{"compound": "Al4NiPtAgIr", "space_group": "Pmmm", "method": "PBEsol+DMFT", "Sommerfeld coefficient [mJ/(mol K²)]": 5.672}
{"compound": "GaNi2Zn", "space_group": "P4/mmm", "method": "PBEsol+DMFT", "Sommerfeld coefficient [mJ/(mol K²)]": 8.148}
{"compound": "Ru2BaBGe2", "space_group": "P4/mmm", "method": "PBEsol+DMFT", "Sommerfeld coefficient [mJ/(mol K²)]": 4.776}
{"compound": "Fe2Ni", "space_group": "Immm", "method": "PBEsol+DMFT", "Sommerfeld coefficient [mJ/(mol K²)]": 37.71}
{"compound": "L11 PtPd", "method": "PBEsol+DMFT", "Sommerfeld coefficient [mJ/(mol K²)]": 8.358}
{"compound": "CuCo2Hf", "space_group": "P4/mmm", "method": "PBEsol+DMFT", "Sommerfeld coefficient [mJ/(mol K²)]": 30.848}
{"compound": "Zn3Ti", "space_group": "P6_3/mmc", "system": "same cell size and shape as ZrZn3", "method": "PBEsol+DMFT", "Sommerfeld coefficient [mJ/(mol K²)]": 9.096}
{"compound": "Pd2YSi", "space_group": "P6_3/mmc", "system": "(10-10) surface, 11.0-Å-thick slab", "method": "PBEsol+DMFT", "Sommerfeld coefficient [mJ/(mol K²)]": 5.188}